We ran r²SCAN on tetragonal N<sub>2</sub>TeTh<sub>2</sub>(001) surface in I4/mmm and found that its surface ionization energy is 5.96 eV.

We ran HSE on ilmenite-type GeO<sub>3</sub>Zn(10-11) surface (O termination above Ge, from the bulk band edges) and found that its surface ionization energy is 9.17 eV.

When tetragonal In<sub>2</sub>S<sub>2</sub>Se(110) surface in I4<sub>1</sub>md (In termination above half a plane of S and Se, from the bulk band edges) is calculated with r2SCAN+rVV10, the surface ionization energy is 6.06 eV.

When the (100) surface of NiNb2O6 in Pbcn (ending in O over Nb, from the bulk band edges) is calculated with r2SCAN+U, the surface ionization energy is 10.24 eV.

When the (100) surface of MnSc2O4 in Fd-3m (ending in half a plane of Mn over 2 O, from the bulk band edges) is calculated with HSE, the surface ionization energy is 5.62 eV.

We ran HSE on monoclinic MnS<sub>2</sub>Se<sub>2</sub>TiV(001) surface in Cm (Se termination above TiS, from the bulk band edges) and found that its surface ionization energy is 5.25 eV.

When tetragonal BaBi<sub>3</sub>BrO<sub>4</sub>Se(001) surface in P4/nmm is calculated with r²SCAN, the surface ionization energy is 5.42 eV.

When tetragonal LiN<sub>2</sub>O<sub>6</sub>Rb(100) surface in P-42<sub>1</sub>m is calculated with r²SCAN, the surface ionization energy is 6.37 eV.

We ran HSE on the (110) surface of K-phase YSiO2N in C2/c (ending in N over Si, from the bulk band edges) and found that its surface ionization energy is 6.65 eV.

We ran r²SCAN on monoclinic CdCu<sub>2</sub>S<sub>3</sub>SeSn(20-1) surface in Cm (CdSnS<sub>2</sub> termination above Cu<sub>2</sub>SeS, from the bulk band edges) and found that its surface ionization energy is 5.15 eV.

We ran r²SCAN on monoclinic F<sub>2</sub>O<sub>2</sub>Sr<sub>2</sub>(110) surface in C2/m (SrF termination above O, from the bulk band edges) and found that its surface ionization energy is 5.49 eV.

We ran HSE on the (10-10) surface of Nd(ClO4)3 in P63/m (ending in half a plane of O over half a plane of O and Cl, from the bulk band edges) (remark: 4f levels left out) and found that its surface ionization energy is 10.22 eV.

Experiment gives FLi (Fm-3m) a surface ionisation energy of 12.3 eV (approximate; called work function, vacuum level to valence band top). When wurtzite FLi(10-10) surface is calculated with r²SCAN, the surface ionization energy is 8.21 eV.

When cubic Cd<sub>3</sub>MgO<sub>4</sub>(110) surface in P-43m (MgCdO<sub>2</sub> termination above O, from the bulk band edges) is calculated with r²SCAN, the surface ionization energy is 5.90 eV.

We ran LDA on an atomically thin sheet of rhombohedral Bi<sub>2</sub>Se<sub>2</sub>Te in R3m (2 layers) (remark: doubtful) and found that its surface ionization energy is 5.04 eV.

We ran HSE on orthorhombic AlLuO<sub>3</sub>(010) surface in Pnma (half a plane of LuO termination above O, from the bulk band edges) and found that its surface ionization energy is 6.52 eV.

We ran r²SCAN on orthorhombic Al<sub>4</sub>Ca<sub>3</sub>O<sub>10</sub>Zn(010) surface in Pca2<sub>1</sub> and found that its surface ionization energy is 5.71 eV.

We ran HSE on triclinic C<sub>7</sub>H<sub>12</sub>Li<sub>2</sub>O<sub>11</sub>S(1-10) surface in P-1 (O termination above H, from the bulk band edges) and found that its surface ionization energy is 6.46 eV.

We ran r2SCAN+D4 on monoclinic S<sub>3</sub>Zr(001) surface in P2<sub>1</sub>/m and found that its surface ionization energy is 6.30 eV.

We ran GGA-PBEsol on monoclinic AlNaSe<sub>2</sub>(001) surface in C2/m (5.6 Å film) and found that its surface ionization energy is 6.14 eV.

When delafossite CuO<sub>2</sub>Y(11-20) surface in R-3m (CuO2Y termination above CuO2Y, from the bulk band edges) is calculated with HSE, the surface ionization energy is 4.75 eV.

When an atomically thin sheet of Mo<sub>2</sub>S<sub>3</sub>Te is calculated with WC (remark: doubtful), the ionization energy is 5.95 eV.

We ran r2SCAN+U on rhombohedral B<sub>2</sub>GeNiO<sub>6</sub>(10-14) surface in R-3 and found that its surface ionization energy is 7.39 eV.

We ran GGA-PBEsol on trigonal HfLiN<sub>6</sub>NaZr<sub>3</sub>(2-1-14) surface in P3<sub>1</sub>12 and found that its surface ionization energy is 4.00 eV.

We ran HSE on tetragonal Cl<sub>10</sub>K<sub>4</sub>ORu<sub>2</sub>(001) surface in I4/mmm (half a plane of K termination above Cl, from the bulk band edges) and found that its surface ionization energy is 6.11 eV.

We ran r²SCAN on the (010) surface of Zn3Mo2O9 in P21/m (ending in half a plane of Zn over 2 O, from the bulk band edges) and found that its surface ionization energy is 7.07 eV.

When tetragonal AuI<sub>2</sub>Rb<sub>3</sub>(100) surface in I4/mmm (10.2 Å film) is calculated with r²SCAN, the surface ionization energy is 5.02 eV.

We ran r²SCAN on orthorhombic N<sub>6</sub>WZr<sub>3</sub>(010) surface in Cmc2<sub>1</sub> (2 N termination above N, from the bulk band edges) and found that its surface ionization energy is 6.24 eV.

We ran HSEsol on rhombohedral Al<sub>3</sub>Ga<sub>2</sub>P<sub>5</sub>(11-20) surface in R3m (5.8 Å film) and found that its surface ionization energy is 6.06 eV.

When orthorhombic Lu<sub>2</sub>PbSe<sub>4</sub>(100) surface in Pnma is calculated with r²SCAN, the surface ionization energy is 4.89 eV.

We ran HSE on monoclinic AlCa<sub>3</sub>N<sub>3</sub>(010) surface in P2<sub>1</sub>/c (2 Ca termination above Ca, from the bulk band edges) and found that its surface ionization energy is 3.48 eV.

When tetragonal CaF<sub>4</sub>Pd(112) surface in I4/mcm (F termination above 2 F, from the bulk band edges) is calculated with HSE, the surface ionization energy is 7.23 eV.